tetragonal La₂AsO₂ (space group I4/mmm, no. 139) was studied in r2SCAN, where its cell volume equals 215.0 Å³, its number of formula units Z equals 2 and its volume per atom equals 21.50 Å³. trigonal GaAu₆Ca₂ (space group P3̄m1, no. 164) was studied in r2SCAN, where its unit cell volume equals 182.9 Å³ and its number of formula units Z equals 1.